First-principles data

Task: estimate the r2SCAN+rVV10 result for lithium silver ruthenium bromide (LiAgRuBr6) (P-31c).
Answer: electronic density of states at the Fermi level N(EF) 0.35 per eV per atom

Task: estimate the r²SCAN result for zirconium nickel boride (Zr3Ni20B6) (Fm-3m).
Answer: average self-force constant of Zr 194 N/m, average self-force constant of Ni 172 N/m and average self-force constant of B 150 N/m